Simulation summary

crystal; symmetry; theory; energy above hull [meV/atom]; cohesive energy [eV/atom]; states at Fermi level [per eV per atom]; unenhanced Sommerfeld coefficient [mJ/(mol K²)]; density [g/cm³]; formation energy with spin-orbit coupling [eV/atom]
C2In2Nb3Ta; No. 156; DFT (r2SCAN); 14; 6.42; 0.41; 7.76; 9.40; -0.514